In2Sn7 in P-31m | SevenNet-0 (machine-learned potential) | unit cell volume (Z = 1) 251.3 Å³ | volume per atom 27.92 Å³
MnPt4Zn in P4/mmm | HSE06 (remark: not the ground state) | cell volume 89.16 Å³ | number of atoms in the cell 6
Cu2InAlO4 in P-3m1 | PBE | unit cell volume 97.53 Å³ | number of formula units Z 1
LuAu2In in Fm-3m | PBE | unit cell volume 333.3 Å³ | number of formula units Z 4
Gd3RuAu5 in R-3 | PBE+U | unit cell volume (hexagonal axes) 1170 Å³ | number of formula units Z 6 | volume per atom 21.67 Å³
CrB2O4 in I-4 | r2SCAN+U | cell volume 121.2 Å³ | number of atoms in the cell 14
Mg2Cd5Te7 in R3m | PBEsol | unit cell volume (hexagonal axes, 42 atoms) 1425 Å³
MoSTe in R3m | optB88-vdW | cell volume (hexagonal axes) 197.9 Å³ | number of atoms in the cell 9 | volume per atom 21.99 Å³